compound  symmetry  functional  result
BaCu₃InS₄  Ama2  DFT-r2SCAN  electron effective mass along c 0.23 mₑ; m_e* along a 0.26 mₑ; electron effective mass along [010] 0.35 mₑ
GdZnPO  R3̄m  DFT-r2SCAN  effective mass of electrons in the (001) plane 1.1 mₑ; electron effective mass along c 0.59 mₑ
Ba₂LaBiO₆  P2₁/c  DFT-r2SCAN  effective mass of electrons at an angle of 10° to the normal of the ab plane 0.47 mₑ; m_e* perpendicular to that axis 0.57 mₑ
Ca₂ThNpAs₄  P2/m  r2SCAN+rVV10  conduction-band effective mass at 3° from the c axis 2.2 mₑ; electron effective mass along [010] 2.5 mₑ; electron effective mass at 3° from the normal to the bc plane 4.4 mₑ